DFT results

formula	symmetry	functional	result
CsRb3Mg4P4	I4mm, no. 107	DFT-r2SCAN	unit cell volume 657.4 Å³; number of formula units Z 2
NbW	Pm-3m, no. 221	DFT-PBE	unit cell volume 34.01 Å³; number of atoms in the cell 2
Ra2Fe4AsP3	Amm2, no. 38	PET-MAD-S 1.6 (machine-learned potential)	unit cell volume 390.6 Å³; number of atoms in the cell 20
NbPt2Zn3	P4/mmm	PET-OMat-S (machine-learned potential)	conventional cell volume (6 atoms) 91.51 Å³